r2SCAN meta-GGA run on tetragonal ZnMg2Sr (No. 129) finished: orbital-resolved DOS at E_F for Sr 4d (eV⁻¹ per Sr atom) = 0.80, orbital-resolved DOS at E_F for Zn 3d (eV⁻¹ per Zn atom) = 0.005
r2SCAN meta-GGA run on tetragonal GaAuPt2 (No. 123) finished: orbital-resolved DOS at E_F for Pt 5d (eV⁻¹ per Pt atom) = 0.19, orbital-resolved DOS at E_F for Au 5d (eV⁻¹ per Au atom) = 0.098, orbital-resolved DOS at E_F for Ga 4s (eV⁻¹ per Ga atom) = 0.018, orbital-resolved DOS at E_F for Ga 4p (eV⁻¹ per Ga atom) = 0.19
r2SCAN meta-GGA run on monoclinic GaCaGe3 (No. 11) finished: orbital-resolved DOS at E_F for Ca 3d (eV⁻¹ per Ca atom) = 0.19, orbital-resolved DOS at E_F for Ga 4s (eV⁻¹ per Ga atom) = 0.032, orbital-resolved DOS at E_F for Ga 4p (eV⁻¹ per Ga atom) = 0.069, orbital-resolved DOS at E_F for Ge 4s (eV⁻¹ per Ge atom) = 0.025, orbital-resolved DOS at E_F for Ge 4p (eV⁻¹ per Ge atom) = 0.20
r2SCAN meta-GGA run on orthorhombic ZnCu3Ba4 (No. 25) finished: orbital-resolved DOS at E_F for Ba 5d (eV⁻¹ per Ba atom) = 0.92, orbital-resolved DOS at E_F for Cu 3d (eV⁻¹ per Cu atom) = 0.047, orbital-resolved DOS at E_F for Zn 3d (eV⁻¹ per Zn atom) = 0.006